DFT results

MnTaO4 (manganese tantalum oxide) [No. 13] by r2SCAN+U => volume of the conventional unit cell 131.8 Å³, number of formula units Z 2, volume per atom 10.98 Å³
Cs2CaGe4 (cesium calcium germanide) [No. 146] by HSE => conventional cell volume (hexagonal axes, 21 atoms) 767.1 Å³
Ge2SeTe [No. 11] by r2SCAN+rVV10 => unit cell volume 416.9 Å³, number of atoms in the cell 16
cubic CdCl3Cs [No. 221] by PET-OMAD-S (machine-learned potential) => cell volume V 141.1 Å³, number of atoms in the cell 5
AgP2SbSe6 [No. 148] by r²SCAN => volume of the conventional unit cell (hexagonal axes, 60 atoms) 1610 Å³, volume per atom 26.83 Å³
O2Ti(B) [No. 12] by MACE-MPA-0 (machine-learned potential) => unit cell volume (Z = 8) 295.3 Å³
BaCa2Zn2Cd2 [R-3m] by r²SCAN => unit cell volume (hexagonal axes, Z = 3) 631.5 Å³, volume per atom 30.07 Å³
RbLi2FeF6 (rubidium lithium iron fluoride) [No. 148] by r2SCAN+U => volume of the unit cell (hexagonal axes) 443.1 Å³, number of atoms in the cell 30
intermetallic Nb4CuAl [No. 97] by GGA-PBEsol => volume of the conventional unit cell (Z = 2) 196.0 Å³, volume per atom 16.33 Å³
Ca2ScZrO6 [P21/c] by r²SCAN => unit cell volume (Z = 2) 255.6 Å³
Mn2ZrSe4 (manganese zirconium selenide) [No. 2] by PET-OMat-S (machine-learned potential) => unit cell volume 155.0 Å³, number of atoms in the cell 7, volume per atom 22.14 Å³
intermetallic Ag3Zn [No. 139] by HSE => unit cell volume 135.5 Å³, number of atoms in the cell 8